In2AgMg6 (C2/m); DFT-r2SCAN; bulk elastic modulus 48 GPa
Pd3RhZr4 (Pm); DFT-r2SCAN; bulk elastic modulus 147 GPa
CsUO2(NO3)3 (R-3c); DFT-r2SCAN; bulk elastic modulus 11 GPa
Re2TlKO8 (P-1); DFT-r2SCAN; bulk elastic modulus 25 GPa
Ir2TaHfCa (I-4m2); DFT-r2SCAN; bulk elastic modulus 149 GPa
antiperovskite AgMn3N; DFT-r2SCAN; bulk elastic modulus 133 GPa
cubic perovskite RbHgF3 (Pm-3m); DFT-r2SCAN; bulk elastic modulus 60 GPa
Ba2Hf7O16 (R-3); DFT-r2SCAN; bulk elastic modulus 197 GPa
InCu2Ga3O6 (C2/m); DFT-PBEsol; bulk elastic modulus 145 GPa
NaPO2F2 (C2/c); r2SCAN+rVV10; bulk elastic modulus 17 GPa
C6H10CdCl4N2 (P2_1/c); r2SCAN+rVV10; bulk elastic modulus 25 GPa
AlNb2Ta3 (Cmmm); DFT-r2SCAN; bulk elastic modulus 181 GPa
TaCs2SBr5 (I4mm); r2SCAN+rVV10; bulk elastic modulus 16 GPa
Dy2Fe14Al3 (R3m); DFT-r2SCAN; bulk elastic modulus 120 GPa
Lu2Si2O7 (P4_32_12); DFT-r2SCAN; bulk elastic modulus 171 GPa
SnLi4SiS6 (Cm); DFT-PBEsol; bulk elastic modulus 35 GPa
Zr3HfN (Cm); DFT-r2SCAN; bulk elastic modulus 127 GPa
Ga2Te5 (Cmc2_1); r2SCAN+rVV10; bulk elastic modulus 20 GPa
Cu3In (Pmmn); r2SCAN+rVV10; bulk elastic modulus 131 GPa
SrCaLa2Ir (P4/mmm); DFT-r2SCAN; bulk elastic modulus 39 GPa
Cu2Sr3P4 (C2/m); DFT-r2SCAN; bulk elastic modulus 61 GPa
LuGe (Cmcm), constrained to the YGe lattice; PET-MAD-S 1.6 (machine-learned potential); bulk elastic modulus 58 GPa
Pt3Ni3Mn2 (Pmmm); DFT-r2SCAN; bulk elastic modulus 197 GPa
ordered Hf0.5Ti0.5Si (Pmn2_1); DFT-r2SCAN; bulk elastic modulus 157 GPa
Ir2W5B14 (P2_1/m); DFT-r2SCAN; bulk elastic modulus 321 GPa
ordered Ba0.25Sr0.75 (P4/mmm); DFT-r2SCAN; bulk elastic modulus 11 GPa
Li9NS3 (Pm-3m); DFT-r2SCAN; bulk elastic modulus 50 GPa